HSE06 with spin-orbit coupling where it matters, at 300 K run on orthorhombic Zn3MoN4 (zinc molybdenum nitride) in No. 31 finished: density-of-states mass of the electrons in HSE06 = 3.60 mₑ